Within r2SCAN+rVV10 shifted to the HSE06 gap, RbAg2InBr6 (R3, No. 146) is found to have a long-wavelength limit of the optical refractive index n_∞ of 1.98, an electronic part of the relative permittivity (ε_el) of 3.94, an index of refraction at 589 nm of 2.07, a long-wavelength birefringence of 0.006, a double refraction for 589 nm light of 0.004 and an E_onset (direct absorption, α = 1/μm) of 2.94 eV.